DFT results

Pr(HF)(BF4)2F in P2_1/m; DFT (r2SCAN); unit cell volume 343.8 Å³; number of formula units Z 2; volume per atom 12.28 Å³
LuBiSe3 in C2/m; vdW-DF3-opt2; unit-cell volume 558.2 Å³; number of formula units Z 4
Mn12Ge11SiO36 in P1; hybrid DFT (HSE06); unit cell volume (60 atoms) 716.4 Å³
Fr2ZnBr4 in P2_1/m; r2SCAN+rVV10; cell volume 536.2 Å³; number of formula units Z 2